{"formula": "Rb₂BaW₂O₈", "sg": "R-3m", "xc": "r2SCAN", "volume of the unit cell (hexagonal axes) [Å³]": 717.2, "number of atoms in the cell": 39}
{"formula": "BaAg₂InSn", "sg": "Imm2", "xc": "PBEsol", "cell volume [Å³]": 262.1, "number of atoms in the cell": 10}